First-principles data

1. Al4As3Sb (Pmm2): DFT (PBEsol) unit-cell volume 195.3 Å³, number of formula units Z 1
2. GeN3Ta (R-3m, rhombohedral): r2SCAN meta-GGA volume of the conventional unit cell (hexagonal axes, Z = 6) 375.9 Å³
3. Bi2CdPb (I-42d, tetragonal): DFT-LDA volume of the unit cell 592.4 Å³, number of formula units Z 4
4. MgHf3C4 (Pm-3m): HISS unit-cell volume (Z = 1) 99.58 Å³
5. Al3RhSr (P4/nmm, tetragonal): r2SCAN meta-GGA unit cell volume 207.2 Å³, number of formula units Z 2
6. ZrTiGe (P-62m): DFT (PBEsol) unit-cell volume (9 atoms) 158.8 Å³
7. AgCuGa2Se2Te2 (C2, monoclinic): SevenNet-0 (machine-learned potential) unit cell volume (16 atoms) 432.0 Å³
8. ordered Mg0.5Zn0.5O (P3m1, trigonal): r2SCAN meta-GGA volume of the conventional unit cell (4 atoms) 47.23 Å³
9. FeHfSi (Pnma, orthorhombic): DFT (PBEsol) volume of the conventional unit cell 169.3 Å³, number of formula units Z 4, volume per atom 14.11 Å³
10. BaCuGa3 (I4mm, tetragonal): DFT (PBEsol) unit-cell volume 206.2 Å³, number of formula units Z 2, volume per atom 20.62 Å³
11. GaHf2Sb3 (P-4m2, tetragonal): HISS cell volume V 130.7 Å³, number of formula units Z 1
12. Hf2GaC (R-3m): r2SCAN meta-GGA unit cell volume (hexagonal axes) 193.4 Å³, number of atoms in the cell 12, volume per atom 16.12 Å³
13. Ni3Cu3Al2 (R-3m): DFT (PBE) unit cell volume (hexagonal axes) 287.3 Å³, number of formula units Z 3
14. AsMnNb (P-62m, hexagonal): DFT-LDA (remark: not the ground state; doubtful: it relaxed to a cell whose proportions differ from the given one's by over 8%) unit cell volume (9 atoms) 122.3 Å³
15. CsIr2As2 (I4/mmm): DFT (PBEsol) unit cell volume (10 atoms) 232.8 Å³, volume per atom 23.28 Å³
16. SnGeTe4 (I-4): DFT (PBEsol) unit-cell volume (12 atoms) 403.0 Å³
17. AsBrMn2 (P3m1, trigonal): rVV10 unit cell volume 94.05 Å³, number of atoms in the cell 4, volume per atom 23.51 Å³
18. CaCo2Si3 (Cmcm, orthorhombic): r2SCAN meta-GGA unit cell volume 340.3 Å³, number of atoms in the cell 24
19. LaRuSr (Cmcm, orthorhombic): HSE06 hybrid DFT unit cell volume 385.8 Å³, number of atoms in the cell 12
20. BaNbCN (P4/nmm): r2SCAN meta-GGA conventional cell volume 145.8 Å³, number of atoms in the cell 8
21. Hf4NiPd7Sn4 (P-43m): r2SCAN+rVV10 unit cell volume 274.4 Å³, number of formula units Z 1
22. GeSn2Te6 (R-3, rhombohedral): rev-vdW-DF2 cell volume (hexagonal axes, 27 atoms) 812.7 Å³
23. In2Mg5Sr (Immm, orthorhombic): DFT (PBEsol) (remark: doubtful: it relaxed to a cell whose proportions differ from the given one's by over 8%) cell volume 415.4 Å³, number of atoms in the cell 16
24. ZnTlN3O6 (R3): r2SCAN meta-GGA cell volume V (hexagonal axes, Z = 3) 409.2 Å³, volume per atom 12.40 Å³